DFT results

tetragonal intermetallic Rh4IrGa5 in P4/mmm, no. 123 by r2SCAN → g(EF) 0.31 per eV per atom
monoclinic silver platinum fluoride AgPtF5 in C2/c, no. 15 by r2SCAN → density ρ 6.25 g/cm³
hexagonal intermetallic LaRhSn in P-62m, no. 189 by r2SCAN → occupation n_5d per La atom 2.2, occupied La 5d band center relative to the Fermi level -2.31 eV, occupation n_4f per La atom 0.2, occupied La 4f band center relative to the Fermi level -1.59 eV, occupation n_4d per Rh atom 8.4, occupied Rh 4d band center relative to the Fermi level -2.19 eV
Ba2PdSn3 in Fmmm by r2SCAN → net magnetization 0.0 Bohr magnetons per atom
C2/c ZnSiO3(110) on P21/c La2SiO5(100) by r2SCAN+rVV10 → interface separation energy 1.19 J/m², minimum interfacial distance 1.91 angstrom, interfacial dipole shift 2.51 eV
monoclinic tin vanadium oxide SnV4O12 in C2, no. 5, electron transport by r2SCAN + SOC (remark: The electrons are so heavy that they may hop rather than move in bands, which the calculation assumes) → thermopower at 600 K for a doping level of 1e+18 cm⁻³ -792 μV/K, thermopower at 600 K for a doping level of 1e+19 cm⁻³ -594 μV/K, thermopower at 600 K for a doping level of 1e+20 cm⁻³ -396 μV/K, thermopower at 600 K for a doping level of 1e+21 cm⁻³ -196 μV/K
hexagonal sodium nickel tin telluride NaNi2SnTe2 in P63/mmc, no. 194 by r2SCAN → calculated VBM–CBM gap 0.0 eV
trigonal TiNbSi3C5 in P3m1, no. 156 by HSE06 → formation energy from the elements -0.1 eV atom⁻¹
BI3 in P63/m by r2SCAN+rVV10 → vibrational contribution to the free energy at 50 K 33 meV per atom, vibrational contribution to the free energy at 100 K 23 meV per atom, vibrational contribution to the free energy at 200 K -10 meV per atom, vibrational contribution to the free energy at 298 K -53 meV per atom, vibrational contribution to the free energy at 600 K -225 meV per atom, vibrational contribution to the free energy at 1000 K -511 meV per atom
tetragonal intermetallic SrAg8Zn4 in I4/mmm, no. 139 by r2SCAN → avg. Bader charge (Sr) 1.41 e, avg. Bader charge (Ag) -0.25 e, avg. Bader charge (Zn) 0.14 e
trigonal magnesium indium gallium fluoride MgInGaF6 in P312, no. 149, at T = 300 K by r2SCAN → median phonon group velocity (heat-carrying modes, κ_max direction) 1.4 km s⁻¹, median lifetime of phonons carrying heat along the best-conducting direction 1.1 ps
(UO2)2(C2O4)(OH)2·2H2O in P-1 by r2SCAN+rVV10 → Pugh's ratio B/G 1.86, compressional wave velocity 3.43 km s⁻¹, transverse elastic wave velocity vt 1.92 km s⁻¹, Debye-averaged speed of sound 2.14 km s⁻¹, Debye temperature 283 K, κ_min 0.80 W/mK
tetragonal intermetallic BaAg4Zn4 in I4/m, no. 87 by r2SCAN → absorption cross section per particle volume (C_abs/V) for a small sphere immersed in water, 400 to 700 nm 27 μm²/μm³, absorption cross section per particle volume (C_abs/V) for a small sphere immersed in water, 700 to 1350 nm 3.4 μm²/μm³
triclinic C28H16Cu2FeN12 in P-1, no. 2 by r2SCAN+rVV10 → energy above the hull (EAH) 283 meV per atom, crystal binding energy relative to isolated atoms 5.36 eV atom⁻¹, density ρ 1.80 g/cm³
cubic intermetallic LiZrRhSn in F-43m, no. 216 by MS2 → formation energy from the elements -0.8 eV atom⁻¹
monoclinic intermetallic SrGaSn3 in C2/m, no. 12 by r2SCAN → perceptual lightness L* 84, a* (CIELAB colour) 0.00, b* value 1, CIE 1976 a,b chroma 1
triclinic LuWO4Cl in P-1, no. 2 by r2SCAN + SOC → band gap Eg including spin-orbit coupling (r2SCAN) 3.84 eV
trigonal rubidium silver rhodium hydride Rb2AgRhH6 in P-3m1, no. 164 by PBEsol → average electron effective mass 0.74 m₀
Ra2NiTe3O12 in R-3m by r2SCAN+U → net magnetization 0.0 Bohr magnetons per atom
orthorhombic intermetallic ZrNb in Pmm2, no. 25, in the unit cell of TaNb by PET-OMat-S (machine-learned potential) → bulk elastic modulus 168 GPa
orthorhombic cesium tin arsenide Cs2SnAs2 in Ibam, no. 72 by r2SCAN+rVV10 → calculated minimum direct energy gap 1.62 eV
monoclinic NiCoP4O12 in C2/c, no. 15 by r2SCAN+U → Vzz(Ni) -2.39 ×10²¹ V/m², EFG asymmetry parameter η at the Ni site 0.42, magnitude of CQ(Ni) 9.35 MHz, Ni NQR frequency ν_NQR (highest line) 4.81 MHz, Vzz(Co) 8.90 ×10²¹ V/m², EFG asymmetry parameter η at the Co site 0.36
rhombohedral FrSeF6 in R-3m, no. 166 by r2SCAN → electron density-of-states effective mass 4.5 m₀, effective conduction band density of states (300 K) 2.4e+20 cm^-3, gap to the next-higher conduction band in the same spin channel 4.69 eV, effective mass of a hole (m*h) 24 m₀, hole density-of-states effective mass 21 m₀, effective density of states in the valence band at room temperature 2.3e+21 cm^-3
triclinic titanium selenide Ti3Se5 in P-1, no. 2 by r2SCAN → worst-axis ρ0λ 102 ×10⁻¹⁶ Ω m², spin polarization of the current 23 %
triclinic K3Ge(OH)S3·H2O in P-1, no. 2, cobalt-on-germanium substitution (Co_Ge) by r2SCAN with HSE06 band edges → (0/+) donor level above the valence band 0.68 eV, donor ionization energy (0/+) 3.60 eV, acceptor ionization energy (-/0) 1.81 eV, (-/0) acceptor level below the conduction band 2.46 eV, (2-/-) double acceptor level above the valence band 3.13 eV, (2-/-) double acceptor level below the conduction band 1.15 eV
rhombohedral intermetallic BaMgAu2 in R-3m, no. 166 by MACE-MPA-0 (machine-learned potential) → cell volume per atom 28 Å³ per atom
tetragonal ruthenium oxide RuO2 in P42/mnm, no. 136, (110) in-plane biaxial strain of +3%, no out-of-plane cell relaxation by r2SCAN → λe-ph 0.501, mean free path le of conduction electrons at room temperature 5.184 nm
orthorhombic TeO3 in Pnma, no. 62, free holes by HSE06 + SOC → highest power factor normalised by the relaxation time at room temperature 18 ×10¹⁰ W/(m K² s), highest power factor normalised by the relaxation time at 600 K 31 ×10¹⁰ W/(m K² s), highest power factor normalised by the relaxation time at 900 K 34 ×10¹⁰ W/(m K² s)
tetragonal intermetallic MgZrZn in P4/nmm, no. 129, in the unit cell of MgZrAg by PET-OMat-S (machine-learned potential) → bulk elastic modulus 49 GPa
AgCu2In4 in Fmm2 by r2SCAN → a-axis lattice constant 4.394 angstrom, cell length b 4.395 angstrom, unit-cell edge length c 28.69 angstrom, density ρ 8.323 g/cm³, mean nearest-neighbour (NN) spacing 2.812 angstrom, average distance from In to its 12 nearest neighbors 3.151 angstrom
rhombohedral GeSb2Te4 in R3m, no. 160, antimony vacancy (V_Sb), Wyckoff 3a (0, 0, 0.57), at the chemical potential limit that most favors the defect by r2SCAN+rVV10 with HSE06 band edges (remark: Its formation energy is below zero at every Fermi level, so either the crystal takes up this defect in bulk, or a competing phase that would limit it isn't listed) → formation energy at the VBM for charge state 0 -0.35 eV, formation energy at the VBM for charge state -1 -0.35 eV, formation energy at the VBM for charge state -2 -0.35 eV, formation energy at the VBM for charge state -3 -0.34 eV
monoclinic palladium selenide PdSe5 in P2/m, no. 10 by PBEsol → mean density of states in a window of roughly ±0.4 eV centred on EF 0.338 states/eV per atom, shear modulus (VRH average) 24.99 GPa, Young's modulus (Voigt–Reuss–Hill average) 64.94 GPa, Γ-point frequency of the computational cell's topmost phonon branch 227.8 1/cm, VRH Poisson's ratio 0.299, polycrystalline P-wave velocity 3.624 km s⁻¹